Simulation summary

r2SCAN gives Rb3K11(Se3)(PO4)4 (P1) (temperature: 300, doping: 20) an inertial (conductivity) effective mass at room temperature with 10²⁰ electrons/cm³ of 0.90 m_e, a Fermi surface complexity factor at room temperature for an electron concentration of 10²⁰ cm⁻³ of 3.8, a power factor S²σ at optimal electron doping at room temperature for a relaxation time of 10 fs of 13.6 μW/(cm K²), a peak thermoelectric power factor (PF) for electrons along the most favorable axis at room temperature with a constant relaxation time of 10 fs of 40.9 μW/(cm K²), an n-type power factor anisotropy at room temperature (best-axis peak over worst-axis value at the same doping) of 1000 and a hole m*_cond at p = 10²⁰ cm⁻³ and 300 K of 4.73 m_e.